Computed values

Within r²SCAN, BaTm2NiO5 (Immm) is found to have a mean field temperature without 4f moments of 281 K, a Curie Weiss temperature without 4f moments of -266 K, a magnon bandwidth of 80 meV and a fastest magnon speed of 45 km/s. Within r²SCAN, CoErSn (Pnma) is found to have a mean field temperature without 4f moments of 388 K.